DFT results

When MgGa2SnN4 in Pmn21, no. 31 is calculated with r2SCAN meta-GGA, the compression modulus is 162 GPa.

When InGa5N5As in P3m1, no. 156 is calculated with DFT (PBEsol), the compression modulus is 138 GPa.

When MgFeF4 in P-1, no. 2 is calculated with r2SCAN+U, the compression modulus is 69 GPa.

We ran HSEsol on TlSe-type thallium indium diselenide and found that its compression modulus is 30 GPa.

We ran DFT (PBEsol) on Be2CdZnSe4 in Amm2, no. 38 and found that its compression modulus is 67 GPa.

We ran SevenNet-0 (machine-learned potential) on Y5Ag in P4/mmm, no. 123 and found that its compression modulus is 49 GPa.

We ran r2SCAN meta-GGA on CaAu2O4 in I41/a, no. 88 and found that its compression modulus is 114 GPa.

When V5Te8 in C2/m, no. 12 is calculated with r2SCAN+rVV10, the compression modulus is 54 GPa.

When Sr2Zn4Ge3Bi in P-4m2 is calculated with r2SCAN meta-GGA, the compression modulus is 59 GPa.

When RbOs2O6 in Fd-3m, no. 227 is calculated with r2SCAN meta-GGA, the compression modulus is 137 GPa.

When SrAg6Ga4 in P-6m2, no. 187 is calculated with r2SCAN meta-GGA, the compression modulus is 77 GPa.

When Ta2NbIr in Fm-3m, no. 225 is calculated with r2SCAN meta-GGA, the compression modulus is 249 GPa.

We ran r2SCAN+U+rVV10 on CoMn3O8 in R-3m, no. 166 and found that its compression modulus is 80 GPa.

When Cu(C3H4O3N)2·2H2O in P-1 is calculated with r2SCAN+rVV10, the compression modulus is 20 GPa.

When Mg2InAlF8 in C2/m is calculated with r2SCAN meta-GGA, the compression modulus is 37 GPa.

We ran r2SCAN meta-GGA on Ba3SrMg2Si4O14 in Cm, no. 8 and found that its compression modulus is 91 GPa.

We ran r2SCAN meta-GGA on LaYbO3 in Pnma and found that its compression modulus is 151 GPa.

We ran r2SCAN+U on Mg3FeCr8O16 in P1, no. 1 and found that its compression modulus is 188 GPa.

We ran r2SCAN meta-GGA on Sc2RhZn in Pmma and found that its compression modulus is 108 GPa.

We ran r2SCAN meta-GGA on CrFe4Rh5 in P4/mmm, no. 123 and found that its compression modulus is 207 GPa.

When Nb2NiSe2S4 in C2/m, no. 12 is calculated with r2SCAN+rVV10, the compression modulus is 46 GPa.

We ran r2SCAN meta-GGA on LaNi2Si2 in I4/mmm, no. 139 and found that its compression modulus is 124 GPa.

We ran r2SCAN meta-GGA on NiOsSb4 in P21/c and found that its compression modulus is 107 GPa.

We ran r2SCAN+rVV10 on Cs8BaNi5Te10 in Cm, no. 8 and found that its compression modulus is 24 GPa.

When NdNi2Al5 in Immm, no. 71 is calculated with r2SCAN meta-GGA, the compression modulus is 106 GPa.

When La2CoPtC in P4/mmm is calculated with MACE-MPA-0 (machine-learned potential), the compression modulus is 103 GPa.

We ran BEEF-vdW on 3C-silicon carbide in F-43m, no. 216 and found that its compression modulus is 212 GPa. As measured, it has a bulk modulus of 225 GPa (β (3C), 298 K, from elastic constants).

We ran r2SCAN+U+rVV10 on Cr3VO6 in R-3, no. 148 and found that its compression modulus is 236 GPa.

When NiO2 in P63mc is calculated with r2SCAN+U+rVV10, the compression modulus is 86 GPa.

We ran PET-OMat-S (machine-learned potential) on ZrTi2N3 in P4/nmm, no. 129 and found that its compression modulus is 244 GPa.

When GaAlBi2 in Pmm2, no. 25 is calculated with PET-OMAD-S (machine-learned potential), the compression modulus is 41 GPa.

When aluminum monosulfide in Pnnm, no. 58 is calculated with r2SCAN meta-GGA, the compression modulus is 39 GPa.